First-principles data

In5Ag in P4/mmm, No. 123, (110) slab, slab thickness = 6.9 Å | r²SCAN+rVV10 (remark: doubtful) | density of states N(E) averaged over approximately EF ± 0.2 eV 0.293 states/eV per atom